Cu2 La5 Sn1 [I4/mcm] | r2SCAN meta-GGA | conventional cell volume 946.9 Å³ | number of atoms in the cell 32 | volume per atom 29.59 Å³
VW2O8 [C2/m] | r2SCAN+rVV10 | volume of the conventional unit cell (Z = 2) 310.0 Å³
Ge1 Mg4 S2 Se3 [Cm] | DFT (PBEsol) | unit cell volume 390.5 Å³ | number of atoms in the cell 20
Cd1 Cu1 Fe1 Gd6 [Immm] | r2SCAN meta-GGA | unit cell volume (36 atoms) 977.8 Å³ | volume per atom 27.16 Å³
Mg5Al2Po3Se5 [Cm] | r2SCAN+rVV10 | volume of the conventional unit cell 895.8 Å³ | number of atoms in the cell 30
Pd1 Pt1 Si2 [Pmn2_1] | r2SCAN meta-GGA | unit cell volume 119.6 Å³ | number of formula units Z 2 | volume per atom 14.95 Å³
Al3 Mo4 Pt1 [Cmm2] | PET-OMat-S (machine-learned potential) | conventional cell volume (16 atoms) 245.6 Å³ | volume per atom 15.35 Å³
Mg3 Ni4 Pd2 Sb3 [Imm2] | BLYP | unit-cell volume (Z = 2) 405.9 Å³ | volume per atom 16.91 Å³
RbNaPb2P2 [P3m1] | r2SCAN+SOC | unit cell volume 179.8 Å³ | number of formula units Z 1
Hf1 Nb2 O8 Ti1 [C222] | DFT (PBE) | conventional cell volume 317.4 Å³ | number of formula units Z 2
As9 Si13 [P2/m] | r2SCAN meta-GGA | unit-cell volume (Z = 2) 1121 Å³
silver selenate [I-42m] | r2SCAN meta-GGA | volume of the unit cell (14 atoms) 223.0 Å³ | volume per atom 15.93 Å³